InAl7As7Bi in Cm by GW (G0W0 from r²SCAN) -> calculated lowest direct band-gap energy E_dir 1.445 eV
Pd₄Sc₅Si₆ in Immm, No. 71 by r2SCAN meta-GGA -> mean coefficient of linear thermal expansion at 1000 K 11.4 10⁻⁶/K, mean coefficient of linear thermal expansion at 1300 K 11.5 10⁻⁶/K
Cu₂Ni₃Ru in P3m1, No. 156 by DFT (PBEsol) -> magnetic moment 0.22 μB/atom
CdSb₂O₆ in P3̄1m, No. 162 by r2SCAN meta-GGA -> shear modulus 54 GPa, Young's modulus E 143 GPa
Ba2Bi2O5 in P21/c by HSE06 hybrid DFT -> calculated bandgap 2.94 eV
V16Se15I in Cm by HSE06 hybrid DFT -> calculated bandgap 0.00 eV
barium tellurite in P2₁/m, No. 11, N_O center, 2e site, x = 0.85, y = 0.25, z = 0.89, in the growth limit that most favours the defect by r²SCAN with HSE06 band edges (remark: further charges may be stable) -> defect formation energy at the valence band maximum (q = +3) -0.16 eV, defect formation energy at the valence band maximum (q = +2) 1.23 eV, defect formation energy at the valence band maximum (q = +1) 2.06 eV, defect formation energy at the valence band maximum (q = 0) 3.60 eV, defect formation energy at the valence band maximum (q = -1) 5.54 eV
In2TiF8 in C2/m by r²SCAN+U+rVV10 -> occupation n_5s per In atom 0.9, In 5s-band center vs. VBM (occupied states) -3.70 eV, occupation n_5p per In atom 0.7, In 5p-band center vs. VBM (occupied states) -3.77 eV, occupation n_3d per Ti atom 1.7, Ti 3d-band center vs. VBM (occupied states) -5.11 eV